First-principles data

Within r2SCAN, La₂Mg₁₂In₇ (P-3) is found to have a Vzz at the La nucleus of -5.78 ×10²¹ V/m², a lanthanum electric field gradient (EFG) asymmetry parameter of 0.00, a La NQCC (absolute value) of 28.8 MHz and a highest NQR transition frequency for La of 6.17 MHz.